Q: What does r2SCAN+U give for Ba2Fe2O5 (Ama2)?
A: The conventional cell volume is 542.5 Å³ and the number of atoms in the cell is 36.

Task: estimate the PBEsol result for Mg5Al2Zn (Amm2).
Answer: conventional cell volume (16 atoms) 309.9 Å³

Task: estimate the PET-MAD-S 1.6+D3(BJ) (machine-learned potential) result for CaO.
Answer: conventional cell volume (8 atoms) 108.9 Å³

Q: What does PBEsol give for Ba2CaAl (P4mm)?
A: The conventional cell volume (4 atoms) is 161.3 Å³ and the volume per atom is 40.34 Å³.

Task: estimate the PBEsol result for TlCuO (Cmme).
Answer: conventional cell volume 227.0 Å³ and number of atoms in the cell 12

Task: estimate the MACE-MPA-0 (machine-learned potential) result for W3VSi2C6 (P3m1).
Answer: conventional cell volume 140.5 Å³, number of formula units Z 1 and volume per atom 11.71 Å³

Q: What does SevenNet-l3i5 (machine-learned potential) give for CaPdBN (P4/nmm)?
A: The conventional cell volume is 110.5 Å³ and the number of atoms in the cell is 8.

Task: estimate the r2SCAN result for YNb2V2Fe8 (P6/mmm).
Answer: conventional cell volume 184.9 Å³, number of formula units Z 1 and volume per atom 14.22 Å³

Task: estimate the PET-OMAD-S (machine-learned potential) result for ZrMoSn2S8 (C2/m).
Answer: conventional cell volume (Z = 2) 538.1 Å³

Q: What does PBEsol give for TiMoCo2 (Cmmm)?
A: The conventional cell volume is 99.78 Å³ and the number of formula units Z is 2.

Q: What does r2SCAN give for Ca2CrRe2O12 (Pbcn)?
A: The conventional cell volume (Z = 4) is 1385 Å³ and the volume per atom is 20.37 Å³.

Task: estimate the r2SCAN result for W2N (P-31m).
Answer: conventional cell volume 110.3 Å³ and number of atoms in the cell 9

Task: estimate the PET-OMat-S (machine-learned potential) result for HfNbO4 (P2_1).
Answer: conventional cell volume (12 atoms) 138.2 Å³

Q: What does r2SCAN give for ScPt2Zn2Ga2 (R-3m)?
A: The conventional cell volume (hexagonal axes, Z = 3) is 340.4 Å³.

Q: What does r2SCAN give for CaMgRh3Si (R-3m)?
A: The conventional cell volume (hexagonal axes, 36 atoms) is 581.4 Å³.

Task: estimate the HSE06 result for Cs3RbK2BiAs (P3m1).
Answer: conventional cell volume (8 atoms) 389.0 Å³